Si7 Ti10 in P-31m, no. 162 / r2SCAN (remark: metallic, and in good metals electrons carry most of the heat) / bulk over shear modulus 1.51 / longitudinal sound speed 7.99 km/s / transverse sound speed 4.74 km/s / mean sound speed 5.25 km/s / Debye temperature 632 K / minimum lattice thermal conductivity 1.6 W/(m K)